Simulation summary

formula & symmetry & theory & result \\
\hline
Ni$_2$Sb$_2$Te$_5$ & P-3m1, trigonal & r2SCAN+rVV10 & volume of the unit cell (63 atoms) 1613 Å³ \\
MnP-type nickel monosilicide & Pnma, orthorhombic & PET-OMAD-S (machine-learned potential) & cell volume V 94.63 Å³; number of formula units Z 4; volume per atom 11.83 Å³ \\